First-principles data

- a-HfO2–crystalline MgZr interface, with 2 O/nm² at the interface: r2SCAN with HSE06 band edges (remark: a learned potential made the glass; doubtful) p-type Schottky barrier 4.454 eV
- Hf-Fe-Ru compound Hf2FeRu (#123): r²SCAN compression modulus 183 GPa
- AgInSnSe2S2 (#74), (121) surface: r2SCAN+rVV10 (remark: perhaps lowered by a distortion) surface energy 0.54 J/m²
- sodium calcium plutonium chloride Na2CaPuCl8 (#10): r2SCAN+rVV10 shifted to the HSE06 gap theoretical onset energy in excess of the band gap Eg 0.21 eV, direct-transition absorption onset at α = 10 × 10⁴ cm⁻¹ 4.53 eV, direct absorption coefficient at 589 nm 0.30 per μm, ideal solar cell efficiency for a 0.5 μm thick absorber with direct absorption only 17.1 %
- Ca2InGa7 (P-4m2): r²SCAN electric field gradient Vzz at Ca 0.76 ×10²¹ V/m², η of the EFG at Ca 0.08, magnitude of e²qQ/h at the Ca site 0.750 MHz, maximum calcium nuclear quadrupole resonance (NQR) frequency 0.161 MHz, electric field gradient Vzz at In -8.80 ×10²¹ V/m², η of the EFG at In 0.00
- AuPClF3 (#62): r2SCAN+rVV10 electron effective mass me* along the b direction 0.53 mₑ, electron effective mass me* along the c direction 0.93 mₑ, me* along a 2.6 mₑ
- rubidium gold iodide Rb3Au2I (#139): r2SCAN + SOC valence-band spin splitting 0.00 meV, valence-band spin-splitting strength αv 0.00 eV Å, spin splitting of the conduction band 0.00 meV, conduction band spin splitting parameter αc 0.00 eV Å
- Mn-Pd-Cu compound MnPd14Cu (#123): r2SCAN + SOC μ_orb of Cu (spins ∥ c) 0.002 Bohr magnetons, m_orb(Cu) for M ∥ a 0.005 Bohr magnetons
- Ag4IBrCl2 (I-4): r2SCAN+rVV10 shifted to the HSE06 gap RI (long-wavelength limit) 1.98, high-frequency relative permittivity 3.94, real refractive index (589 nm) 2.08, long-wavelength birefringence 0.027, refractive-index anisotropy at 589 nm 0.027, direct-transition absorption onset at α = 1 × 10⁴ cm⁻¹ 2.52 eV
- amorphous La31Zr31Y20Ta18 oxide: r2SCAN+rVV10 (remark: a learned potential made the glass) ⟨Z*⟩ of La 4.25 e, ⟨Z*⟩ of O -2.52 e, ⟨Z*⟩ of Ta 5.62 e, ⟨Z*⟩ of Y 3.86 e, ⟨Z*⟩ of Zr 4.92 e
- barium tungsten oxide Ba3W2O9 (#166), Ca substituting for Ba (site 1 of 2), 1 in 12: HSE lattice parameter along the a axis 5.700 angstrom, c-axis lattice parameter 20.94 angstrom, average distance from the dopant site to its 12 nearest neighbors 2.758 angstrom, relative change in volume per atom -1.044 %
- Pd-Ag-Sn compound Pd9Ag2Sn (#123), Cd substituting for Sn, 1 in 4: r2SCAN+D3(BJ)-ATM near-Fermi-level density of states (DOS, window half-width ≈ 0.4 eV) 0.806 states/eV per atom
- RuZnP (Pnma): r²SCAN DOS at the Fermi level 0.31 per eV per atom
- Y-Cr-Al compound YCrAl5 (#123): r²SCAN avg. Bader vol. (Y) 15.5 Å3, avg. Bader vol. (Cr) 20.1 Å3, avg. Bader vol. (Al) 18.9 Å3
- Cu3VPO8 (P-1), random alloy: r²SCAN E_f -1.68 eV per atom
- YSI (#59): r2SCAN+rVV10 intralayer electron effective mass 1.1 mₑ, density-of-states mass of conduction electrons 2.5 mₑ, 300 K effective density of conduction-band states NC 9.7e+19 cm^-3, E_CB2 − E_CB1 0.08 eV, mh* 1.0 mₑ, in-plane hole effective mass 1.2 mₑ
- LaRuGeSi (#11): GGA-PBEsol lowest zone-center optical phonon frequency (negative if imaginary) 71.59 1/cm
- chromium rhodium oxide CrRhO4 (#109): r2SCAN+U wavelength at the reflectance minimum 580 nm, reflectance at the dip 17 %
- potassium indium chloride KInCl3 (#146), -0.5% biaxial strain in the (0001) plane: GGA-PBEsol lowest zone-center optical phonon frequency (negative if imaginary) 54.58 1/cm, ⟨ε∞⟩ 3.556, orientationally averaged refractive index in the long-wavelength limit 1.886
- Cr-Fe compound CrFe7 (#139): r²SCAN on-site magnetic moment m_Cr -2.63 Bohr magnetons
- zinc beryllium telluride ZnBeTe2 (#8), at 300 K: r2SCAN+rVV10 lattice thermal conductivity 16 W m⁻¹ K⁻¹, monoisotopic lattice thermal conductivity 17 W m⁻¹ K⁻¹, phonon thermal conductivity for a grain size of 100 nm 6.6 W m⁻¹ K⁻¹, thermal diffusivity α (lattice only) 11 mm²/s, heat capacity at constant volume (Cv) 1.49 MJ/(m³ K), anharmonic phonon line width in % of frequency (heat-capacity-weighted average) 0.57
- BaCa(CO3)2 (P21/m): PBEsol, at the ground state's structure Ce(III) 5d level depth below EC (est.) 1.53 eV
- Mg-Sc-Pt-Cu compound MgSc4PtCu2 (#166), (10-10) surface, 6.7 Å film: r2SCAN+D3(BJ)-ATM near-Fermi-level density of states (DOS, window half-width ≈ 0.2 eV) 0.824 states/eV per atom
- platinum indium sulfide Pt5In2S6 (#14): HSE theoretical smallest direct gap 0.77 eV, theoretical E_gap with SO coupling 0.54 eV, theoretical direct band gap with SOC 0.74 eV